r²SCAN+U+rVV10 shifted to the HSE06 gap run on cesium titanium bromide (Cs3TiBr6) (space group C2/c, #15) finished: long-wavelength refractive index = 1.73, electronic contribution to the dielectric constant = 2.98, refractive index at 589 nm = 1.77, Δn(λ → ∞) = 0.020, double refraction for 589 nm light = 0.025, direct absorption onset at α = 1 μm⁻¹ = 3.87 eV
r²SCAN+U shifted to the HSE06 gap run on Ba2CrO6Sb (space group Fm-3m, #225) finished: long-wavelength refractive index = 2.04, electronic contribution to the dielectric constant = 4.18, refractive index at 589 nm = 2.09, Abbe number (ν_d) = 33, direct absorption onset at α = 1 μm⁻¹ = 4.23 eV, calculated absorption threshold measured from the band-gap energy = 1.30 eV
r²SCAN+U shifted to the HSE06 gap run on calcium manganese neptunium oxide (Ca2MnNpO6) (space group R-3, #148) finished: long-wavelength refractive index = 2.35, electronic contribution to the dielectric constant = 5.54, refractive index at 589 nm = 2.83, Δn(λ → ∞) = 0.094, double refraction for 589 nm light = 0.028, direct absorption onset at α = 1 μm⁻¹ = 2.22 eV
r²SCAN+U shifted to the HSE06 gap run on MgFeVMo3O14 (space group P21) finished: long-wavelength refractive index = 2.01, electronic contribution to the dielectric constant = 4.03, refractive index at 589 nm = 2.08, Δn(λ → ∞) = 0.081, double refraction for 589 nm light = 0.083, Abbe number (ν_d) = 20